Calculated properties

r2SCAN run on tetragonal Ta5Re2Os8Al5(1 0 1) surface in #139 finished: surface energy = 3.28 J/m2
r2SCAN-L run on orthorhombic AgSn2Se3(0 1 0) surface in #71, 11.4 Å film (remark: doubtful: it includes the strain energy of another functional's geometry) finished: surface energy = 0.17 J/m2
r2SCAN run on tetragonal Nb2Ni(1 1 0) surface in #140, no spin finished: surface energy = 2.58 J/m2
r2SCAN run on orthorhombic platinum digermanide(1 0 1) surface in #58 finished: surface energy = 0.96 J/m2
r2SCAN run on monoclinic Sc5S7(1 0 1) surface in #12, S-terminated, with S, S and Sc beneath finished: surface energy = 0.64 J/m2
r2SCAN run on monoclinic In5As3Se3(1 1 0) surface in #8 (remark: may be polar) finished: surface energy = 0.58 J/m2
r2SCAN run on tetragonal Ag2GaAlTe4(1 1 0) surface in #82 (remark: perhaps lowered by a distortion) finished: surface energy = 0.47 J/m2
r2SCAN run on tetragonal YCu2Ge2(1 0 1) surface in #139, terminated by half a plane of Y, with Cu beneath finished: surface energy = 1.41 J/m2
r2SCAN run on cubic La2Te2O7(1 1 1) surface in #227 (remark: perhaps lowered by a distortion) finished: surface energy = 0.26 J/m2
PBEsol+U run on monoclinic CuBiO3(0 0 1) surface in #14, 16.7 Å film (remark: doubtful: it includes the strain energy of another functional's geometry) finished: surface energy = 0.50 J/m2
r2SCAN run on tetragonal Re2GaAlSi2(1 1 0) surface in #99 finished: surface energy = 2.26 J/m2
r2SCAN+rVV10 run on rhombohedral KNa2YBr6(10-17) surface in #146 finished: surface energy = 0.25 J/m2
r2SCAN run on triclinic La17Sc6SbO36(1 -2 0) surface in #1 (remark: may be polar) finished: surface energy = 1.02 J/m2
r2SCAN run on triclinic Gd3BiO7(0 0 1) surface in #2, terminated by half a plane of Bi, with 2 O beneath finished: surface energy = 1.24 J/m2
r2SCAN run on FeCo3Al2 in P-3m1, (10-12) surface finished: surface energy = 2.39 J/m2
r2SCAN run on hexagonal Ba3CrN3(0001) surface in #176, no spin finished: surface energy = 0.59 J/m2
optB88-vdW run on orthorhombic CaO3(0 1 0) surface in #41, 9.1 Å film (remark: doubtful: it includes the strain energy of another functional's geometry) finished: surface energy = 0.88 J/m2
r2SCAN run on WCo3 in P-6m2, (10-10) surface finished: surface energy = 2.03 J/m2
r2SCAN run on chalcopyrite AuInSe2(1 1 0) surface (remark: perhaps lowered by a distortion) finished: surface energy = 0.14 J/m2
PBEsol run on orthorhombic K3BaNb2Mo2O12(0 1 1) surface in #43 finished: surface energy = 0.95 J/m2
r2SCAN+rVV10 run on ZrNbFe4 in F-43m, (331) surface finished: surface energy = 2.91 J/m2
r2SCAN run on orthorhombic ScTi2N2(0 0 1) surface in #71 finished: surface energy = 2.06 J/m2
r2SCAN run on orthorhombic Li2TaO3(1 0 1) surface in #71 finished: surface energy = 0.99 J/m2
LDA run on TaIrZn2 in I-4m2, (100) surface, 10.4 Å film (remark: doubtful: it includes the strain energy of another functional's geometry) finished: surface energy = 2.27 J/m2
r2SCAN run on Cu2SnS3 in Cc, (001) surface finished: surface energy = 0.33 J/m2
SG4 run on Ta2Co in I4/mcm, (100) surface, 12.1 Å film (remark: doubtful: it includes the strain energy of another functional's geometry) finished: surface energy = 3.31 J/m2
SevenNet-l3i5 (machine-learned potential) run on tetragonal CaCo2BP(1 0 0) surface in #107, 5.4 Å film finished: surface energy = 1.70 J/m2
AM05 run on orthorhombic Co2PtNi4(0 1 0) surface in #44, 7.0 Å film (remark: doubtful: it includes the strain energy of another functional's geometry) finished: surface energy = 2.85 J/m2
r2SCAN+rVV10 run on AcCdSbSe in Pmmn, (101) surface finished: surface energy = 0.71 J/m2
r2SCAN run on tetragonal BaZnSbF(1 0 1) surface in #129 finished: surface energy = 0.49 J/m2
r2SCAN+D4 run on monoclinic Au5Bi2Sb4(1 3 4) surface in #15 finished: surface energy = 0.59 J/m2
r2SCAN run on monoclinic ordered MnGe0.25Si0.75(1 0 0) surface in #4 finished: surface energy = 1.56 J/m2